First-principles data

Ru6YAs4 (P-6m2, No. 187) was studied in DFT (r2SCAN), where its shear modulus of elasticity equals 102 GPa, its Young's modulus E equals 264 GPa, its negative ratio of transverse to axial strain equals 0.30, its mass density equals 9.81 g/cm3, its bulk modulus equals 217 GPa and its elastic anisotropy (universal index) equals 0.06.